First-principles data

Formula & Space group & Method & Result \\
\hline
Ni2RaF6 & P-31m, #162 & HSE06 & calculated E_g (direct) 6.39 eV; calculated E_g (with SOC) 6.20 eV \\
Zr2ZnBaN4 & Cmcm, #63 & r2SCAN & density-of-states mass of conduction electrons 0.60 m_e; effective DOS N_c (T = 300 K) 1.2e+19 per cm³; splitting between the lowest and second-lowest conduction bands 0.32 eV; hole mass 1.5 m_e; DOS effective mass m*_DOS (holes) 2.7 m_e; valence band effective density of states N_v at 300 K 1.1e+20 per cm³ \\
SrAlSi & P-6m2 & r2SCAN & phonon cutoff frequency 435 cm⁻¹; ⟨ω_ph⟩ 199 cm⁻¹; first-moment Debye temperature 381 K; widest gap in the phonon density of states 0 cm⁻¹; E_ZPE 37.0 meV/atom; specific heat c_v at 298 K 0.477 J/g·K \\
ReSr2NaO6 & P21/c, #14 & r2SCAN & electron effective mass 1.60 m_e \\